First-principles data

Q: What does r2SCAN give for ordered Mg0.25Hg0.25Zn0.5S [No. 82]?
A: The E_form is -0.9 eV atom⁻¹.